As₄CrLa₂Pd₃ (space group P4̄m2) by r2SCAN => plasma frequency 3.29 eV, vF,rms 4.82 ×10⁵ m/s, ρ0 × λ 23.6 ×10⁻¹⁶ Ω m², lowest free-carrier plasma energy 2.10 eV, maximum Drude plasma frequency 3.75 eV, ρλ product along the best axis 18.2 ×10⁻¹⁶ Ω m²
Fe₂Te₂Y₅ (space group Cmcm) by r2SCAN+rVV10 => plasma frequency 1.48 eV, vF,rms 2.38 ×10⁵ m/s, ρ0 × λ 58.4 ×10⁻¹⁶ Ω m², lowest free-carrier plasma energy 0.66 eV, maximum Drude plasma frequency 2.23 eV, ρλ product along the best axis 27.1 ×10⁻¹⁶ Ω m²
Cu₅TiZn₄ (space group P4/mmm) by r2SCAN => plasma frequency 6.54 eV, vF,rms 7.60 ×10⁵ m/s, ρ0 × λ 9.18 ×10⁻¹⁶ Ω m², lowest free-carrier plasma energy 5.06 eV, maximum Drude plasma frequency 7.17 eV, ρλ product along the best axis 7.80 ×10⁻¹⁶ Ω m²
MgZrP (space group P4/nmm) by r2SCAN => plasma frequency 3.46 eV, vF,rms 7.23 ×10⁵ m/s, ρ0 × λ 29.9 ×10⁻¹⁶ Ω m², lowest free-carrier plasma energy 0.76 eV, maximum Drude plasma frequency 4.20 eV, ρλ product along the best axis 20.2 ×10⁻¹⁶ Ω m²
GeLa₂Pt₄Si₃ (space group P4̄m2) by r2SCAN => plasma frequency 4.52 eV, vF,rms 5.54 ×10⁵ m/s, ρ0 × λ 14.1 ×10⁻¹⁶ Ω m², lowest free-carrier plasma energy 2.12 eV, maximum Drude plasma frequency 5.33 eV, ρλ product along the best axis 10.3 ×10⁻¹⁶ Ω m²
CaHf₄Ir₅ (space group P4/mmm) by r2SCAN => plasma frequency 4.54 eV, vF,rms 5.03 ×10⁵ m/s, ρ0 × λ 12.6 ×10⁻¹⁶ Ω m², lowest free-carrier plasma energy 3.89 eV, maximum Drude plasma frequency 4.83 eV, ρλ product along the best axis 11.1 ×10⁻¹⁶ Ω m²
NiTaTi (space group Fddd) by r2SCAN => plasma frequency 2.54 eV, vF,rms 2.04 ×10⁵ m/s, ρ0 × λ 16.8 ×10⁻¹⁶ Ω m², lowest free-carrier plasma energy 2.49 eV, maximum Drude plasma frequency 2.57 eV, ρλ product along the best axis 15.9 ×10⁻¹⁶ Ω m²
Mn₂NiSn₃ (space group Cmmm) by r2SCAN => plasma frequency 3.27 eV, vF,rms 3.78 ×10⁵ m/s, ρ0 × λ 18.8 ×10⁻¹⁶ Ω m², lowest free-carrier plasma energy 2.14 eV, maximum Drude plasma frequency 4.02 eV, ρλ product along the best axis 12.4 ×10⁻¹⁶ Ω m²
Au₆Pd₅Zr (space group Immm) by r2SCAN => plasma frequency 3.94 eV, vF,rms 4.97 ×10⁵ m/s, ρ0 × λ 16.8 ×10⁻¹⁶ Ω m², lowest free-carrier plasma energy 3.75 eV, maximum Drude plasma frequency 4.22 eV, ρλ product along the best axis 14.7 ×10⁻¹⁶ Ω m²
Pd₆PtZn (space group Fm3̄m) by r2SCAN => plasma frequency 6.25 eV, vF,rms 4.14 ×10⁵ m/s, ρ0 × λ 6.19 ×10⁻¹⁶ Ω m²
Al₅Ni₂Y (space group Immm) by r2SCAN => plasma frequency 5.08 eV, vF,rms 7.51 ×10⁵ m/s, ρ0 × λ 14.9 ×10⁻¹⁶ Ω m², lowest free-carrier plasma energy 4.91 eV, maximum Drude plasma frequency 5.25 eV, ρλ product along the best axis 14.0 ×10⁻¹⁶ Ω m²
NbMnFeGe (space group F-43m) by r2SCAN => plasma frequency 2.60 eV, vF,rms 3.14 ×10⁵ m/s, ρ0 × λ 24.0 ×10⁻¹⁶ Ω m²
Al₂InSc₈ (space group Immm) by r2SCAN => plasma frequency 1.33 eV, vF,rms 1.46 ×10⁵ m/s, ρ0 × λ 46.4 ×10⁻¹⁶ Ω m², lowest free-carrier plasma energy 0.84 eV, maximum Drude plasma frequency 1.68 eV, ρλ product along the best axis 33.2 ×10⁻¹⁶ Ω m²
La2PdCu3P4 (space group P-4m2) by r2SCAN => plasma frequency 3.96 eV, vF,rms 5.81 ×10⁵ m/s, ρ0 × λ 20.4 ×10⁻¹⁶ Ω m², lowest free-carrier plasma energy 1.97 eV, maximum Drude plasma frequency 4.65 eV, ρλ product along the best axis 15.5 ×10⁻¹⁶ Ω m²
Mg₅Y (space group P6̄2m) by r2SCAN => plasma frequency 4.10 eV, vF,rms 5.77 ×10⁵ m/s, ρ0 × λ 18.6 ×10⁻¹⁶ Ω m², lowest free-carrier plasma energy 3.58 eV, maximum Drude plasma frequency 4.34 eV, ρλ product along the best axis 18.2 ×10⁻¹⁶ Ω m²
InLa₂Rh₄Sb₃ (space group P4̄m2) by r2SCAN => plasma frequency 3.43 eV, vF,rms 4.13 ×10⁵ m/s, ρ0 × λ 18.6 ×10⁻¹⁶ Ω m², lowest free-carrier plasma energy 2.20 eV, maximum Drude plasma frequency 3.91 eV, ρλ product along the best axis 14.5 ×10⁻¹⁶ Ω m²